Calculated properties

hafnium vanadium oxide HfVO4 (space group I-4m2) | optB88-vdW (remark: another spin order may be lower) | total magnetic moment per formula unit 1.00 μB
Ni6InO8 (space group Fm-3m) | DFT (PBEsol) (remark: another spin order may be lower) | total magnetic moment per formula unit 0.60 μB
cobalt boride Co4B3 (space group C2/c) | DFT (PBE) (remark: other calculations of this phase find no net moment) | total magnetic moment per formula unit 1.41 μB
intermetallic Fe8Ag (space group I4/mmm) | MVS (remark: another spin order may be lower) | total magnetic moment per formula unit 21.97 μB
monoclinic nickel tungstate | r2SCAN+SOC (remark: not the ground state) | total magnetic moment per formula unit 2.00 μB
manganese gallium nitride (space group Pm-3m) | HSE06 hybrid DFT | total magnetic moment per formula unit 12.50 μB
magnesium nickel manganese fluoride MgNiMnF6 (space group P21/c) | r2SCAN+U | total magnetic moment per formula unit 0.00 μB
CsKAgSeBr (space group Cmc21) | r2SCAN+rVV10 | total magnetic moment per formula unit 0.00 μB